First-principles data

[DFT (r2SCAN)] Ca2Rh4Sn3Ge (space group P-4m2): reflectance at a wavelength of 450 nm = 48 %, reflectance at a wavelength of 550 nm = 54 %, reflectance at a wavelength of 633 nm = 63 %, reflectance at a wavelength of 650 nm = 65 %
[DFT (r2SCAN)] TiRh5As (space group P4/mmm): reflectance at a wavelength of 450 nm = 65 %, reflectance at a wavelength of 550 nm = 58 %, reflectance at a wavelength of 633 nm = 53 %, reflectance at a wavelength of 650 nm = 53 %
[DFT (r2SCAN)] HfIn3 (space group I4/mmm): reflectance at a wavelength of 450 nm = 64 %, reflectance at a wavelength of 550 nm = 64 %, reflectance at a wavelength of 633 nm = 61 %, reflectance at a wavelength of 650 nm = 60 %
[DFT (r2SCAN)] Ru2HfGa (space group P4/mmm): reflectance at a wavelength of 450 nm = 48 %, reflectance at a wavelength of 550 nm = 49 %, reflectance at a wavelength of 633 nm = 46 %, reflectance at a wavelength of 650 nm = 45 %
[DFT (r2SCAN)] HfZrPd2Cu2Al2 (space group P-4m2): reflectance at a wavelength of 450 nm = 39 %, reflectance at a wavelength of 550 nm = 39 %, reflectance at a wavelength of 633 nm = 51 %, reflectance at a wavelength of 650 nm = 53 %
[DFT (r2SCAN)] LaMgRu (space group Cmce): reflectance at a wavelength of 450 nm = 46 %, reflectance at a wavelength of 550 nm = 50 %, reflectance at a wavelength of 633 nm = 48 %, reflectance at a wavelength of 650 nm = 46 %
[DFT (r2SCAN)] Zr6PtC4 (space group Cmcm): reflectance at a wavelength of 450 nm = 41 %, reflectance at a wavelength of 550 nm = 41 %, reflectance at a wavelength of 633 nm = 43 %, reflectance at a wavelength of 650 nm = 44 %
[DFT (r2SCAN)] HfRu2Zn (space group P4/mmm): reflectance at a wavelength of 450 nm = 45 %, reflectance at a wavelength of 550 nm = 35 %, reflectance at a wavelength of 633 nm = 39 %, reflectance at a wavelength of 650 nm = 41 %
[DFT (r2SCAN)] LaNi4Cu (space group Cmmm): reflectance at a wavelength of 450 nm = 57 %, reflectance at a wavelength of 550 nm = 61 %, reflectance at a wavelength of 633 nm = 62 %, reflectance at a wavelength of 650 nm = 62 %
[r2SCAN+rVV10] AgAuTeSe3 (space group P2_1/m): reflectance at a wavelength of 450 nm = 47 %, reflectance at a wavelength of 550 nm = 44 %, reflectance at a wavelength of 633 nm = 45 %, reflectance at a wavelength of 650 nm = 45 %
[DFT (r2SCAN)] Sc4P3 (space group R-3m): reflectance at a wavelength of 450 nm = 39 %, reflectance at a wavelength of 550 nm = 33 %, reflectance at a wavelength of 633 nm = 33 %, reflectance at a wavelength of 650 nm = 43 %
[DFT (r2SCAN)] ErRh2B2C (space group I4/mmm): reflectance at a wavelength of 450 nm = 51 %, reflectance at a wavelength of 550 nm = 50 %, reflectance at a wavelength of 633 nm = 50 %, reflectance at a wavelength of 650 nm = 50 %
[DFT (r2SCAN)] La8RuAu2 (space group C2/m): reflectance at a wavelength of 450 nm = 57 %, reflectance at a wavelength of 550 nm = 62 %, reflectance at a wavelength of 633 nm = 63 %, reflectance at a wavelength of 650 nm = 63 %
[DFT (r2SCAN)] Sc5Co2 (space group C2/c): reflectance at a wavelength of 450 nm = 54 %, reflectance at a wavelength of 550 nm = 54 %, reflectance at a wavelength of 633 nm = 55 %, reflectance at a wavelength of 650 nm = 55 %
[DFT (r2SCAN)] BaPtZn2Ga (space group Imm2): reflectance at a wavelength of 450 nm = 55 %, reflectance at a wavelength of 550 nm = 68 %, reflectance at a wavelength of 633 nm = 68 %, reflectance at a wavelength of 650 nm = 68 %
[DFT (r2SCAN)] ScNiPtZn (space group I-4m2): reflectance at a wavelength of 450 nm = 44 %, reflectance at a wavelength of 550 nm = 55 %, reflectance at a wavelength of 633 nm = 59 %, reflectance at a wavelength of 650 nm = 60 %